When the (110) InGaSb<sub>2</sub> surface in Pmc2<sub>1</sub>, orthorhombic (11.6 Å film) is calculated with SCAN+rVV10, the surface electron affinity (EA) is 4.05 eV. We ran r2SCAN, from the Fermi surface on TaMo<sub>3</sub> in Pm-3n, cubic and found that its average plasma frequency is 3.92 eV. When Mg<sub>3</sub>HgSe<sub>4</sub> in Pmn2<sub>1</sub>, orthorhombic is calculated with r2SCAN+rVV10 (remark: without LO-TO splitting), the highest optical phonon frequency at Γ is 308 cm-1. When Br at an interstitial site (Br<sub>i</sub>) in FeGeSi<sub>30</sub> in P1, triclinic is calculated with the study of a defect (r2SCAN, against HSE06's band edges), the E<sub>form</sub> (mid-gap Fermi level, growth conditions favoring the defect) is 2.34 eV and the interstitial E<sub>f</sub> at E<sub>F</sub> = E<sub>g</sub>/2 (elemental chemical potential) is 1.19 eV. When a substitutional N impurity at the O site (N<sub>O</sub>) in layered perovskite lanthanum dititanate in P2<sub>1</sub>, monoclinic (site 2a at 0.27 0.66 0.59, in the growth that favours it most) is calculated with r2SCAN with HSE06 band edges, the defect formation energy of the +3 charge state for E<sub>F</sub> at the valence band edge is -3.38 eV, the defect formation energy of the +2 charge state for E<sub>F</sub> at the valence band edge is -1.92 eV, the defect formation energy of the 0 charge state for E<sub>F</sub> at the valence band edge is 2.38 eV and the defect formation energy of the -1 charge state for E<sub>F</sub> at the valence band edge is 4.08 eV. We ran r²SCAN on Mn<sub>3</sub>Ga in I4/mmm, tetragonal and found that its crystal density is 6.76 g/cm3, its energy relative to competing phases is 9 meV per atom and its cohesive energy E<sub>c</sub> is 3.29 eV atom⁻¹. Experimentally, it has a density of 7184 kg/m³ (tetragonal, 300 K, from X-ray cell). We ran r²SCAN on the (011) Ca<sub>3</sub>Pt<sub>4</sub>Si<sub>4</sub> surface in Immm, orthorhombic (terminated by half a layer of Ca over Ca and Pt) and found that its out-of-plane displacement of outer calcium atoms (positive away from the slab centre) is -0.13 Å. When IrSnSe<sub>4</sub> in C2/m, monoclinic is calculated with r2SCAN+D3(BJ), the minimum first-shell coordination distance d<sub>min</sub> of Sn is 2.698 Å and the longest Sn–neighbour distance in the first coordination sphere is 2.721 Å. When TiNbGe<sub>4</sub> in F222, orthorhombic is calculated with TM, the density of states within about 0.2 eV of the Fermi energy is 0.333 states/eV per atom. When NaYMgMoO6 in P21 is calculated with r²SCAN, the crystal density is 4.79 g/cm3, the energy relative to competing phases is 16 meV per atom and the cohesive energy E<sub>c</sub> is 5.77 eV atom⁻¹. When ScRh2Ni in P4/mmm (on the lattice of ScRh2Pt) is calculated with r²SCAN, the average nearest-neighbour interatomic distance is 2.766 Å and the avg. NN distance at the Ni site (12 neighbors) is 2.773 Å. When ScPtCu<sub>4</sub> in F-43m, cubic is calculated with r²SCAN, the principal component of the electric field gradient at the scandium site is 0.00 ×10²¹ V/m², the principal component of the electric field gradient at the platinum site is 0.00 ×10²¹ V/m², the principal component of the electric field gradient at the copper site is -2.08 ×10²¹ V/m², the quadrupole asymmetry parameter for copper is 0.00, the modulus of the copper nuclear quadrupole coupling e²Qq/h is 11.0 MHz and the highest NQR transition frequency for Cu is 5.52 MHz. We ran r²SCAN on Ca<sub>2</sub>TaIr<sub>4</sub>Ge<sub>3</sub> in P-4m2, tetragonal and found that its plasma frequency is 2.70 eV, its root mean square (RMS) electron velocity on the Fermi surface is 2.96 ×10⁵ m/s, its ρ·λ is 22.7 ×10⁻¹⁶ Ω m², its lowest plasma frequency ω<sub>p</sub> is 1.34 eV, its maximum plasma frequency is 3.17 eV and its best-axis ρλ is 16.5 ×10⁻¹⁶ Ω m². We ran r²SCAN on La<sub>3</sub>(TeO<sub>6</sub>)(BO<sub>3</sub>) in P6<sub>3</sub>, hexagonal and found that its wavenumber of the highest-lying longitudinal polar phonon is 1336 cm-1. When MoOF in P3m1, trigonal is calculated with HSE, the clamped-ion dielectric permittivity ε(∞) is 4.24, the refraction index is 2.06, the linear birefringence is 0.363, the sub-bandgap reflectance is 0.120 and the optical polarizability is 4.72 Å³ per formula unit. We ran r²SCAN on La<sub>2</sub>Rh<sub>2</sub>Ge in C2/c, monoclinic and found that its total magnetic moment per atom is 0.00 μB per atom. When anti-La2O3-type magnesium nitride (+3% biaxial strain in the (11-20) plane, other dimensions held) is calculated with BLYP, the CBM effective mass is 0.15 m_e. We ran r2SCAN+rVV10 on V3As2Se3 in C2/m and found that its formation energy is -0.72 eV atom⁻¹. When the (110) Y<sub>5</sub>AlTe<sub>4</sub> surface in I4/m, tetragonal is calculated with r²SCAN, the WF is 2.99 eV. We ran r2SCAN with HSE06 band edges on H at an interstitial site (H<sub>i</sub>) in Ba<sub>3</sub>(BO<sub>3</sub>)As in P6<sub>3</sub>/mmc, hexagonal (in the growth that favours it most) and found that its defect formation energy of the -1 charge state for E<sub>F</sub> at the valence band edge is 2.27 eV. We ran r²SCAN on Tm<sub>3</sub>Sc<sub>2</sub>Ru<sub>2</sub> in C2/c, monoclinic and found that its crystal density is 8.24 g/cm3, its energy relative to competing phases is 35 meV per atom and its density of states at the Fermi energy is 0.69 per eV per atom. We ran r2SCAN+rVV10 shifted to the HSE06 gap on NaCdPuCl<sub>6</sub> in P-31c, trigonal and found that its RI (long-wavelength limit) is 1.70, its clamped-ion dielectric permittivity ε(∞) is 2.88, its refractive index at 589 nm is 1.72, its long-wavelength birefringence is 0.033, its refractive-index anisotropy at 589 nm is 0.035 and its Abbe's number is 51. When Ta<sub>3</sub>MoS<sub>8</sub> in Cm, monoclinic is calculated with r2SCAN+rVV10, the ⟨q<sub>Bader</sub>⟩(Ta) is 1.87 e, the ⟨q<sub>Bader</sub>⟩(Mo) is 1.31 e and the ⟨q<sub>Bader</sub>⟩(S) is -0.86 e. When IrInSn<sub>3</sub> in Pmma, orthorhombic is calculated with r²SCAN, the Ir 5d electron count per atom (filled states) is 8.2, the barycentre of the filled part of the Ir 5d band referenced to the Fermi energy is -3.04 eV, the In 5s electron count per atom (filled states) is 1.2, the barycentre of the filled part of the In 5s band referenced to the Fermi energy is -5.89 eV, the In 5p electron count per atom (filled states) is 1.9 and the barycentre of the filled part of the In 5p band referenced to the Fermi energy is -3.87 eV.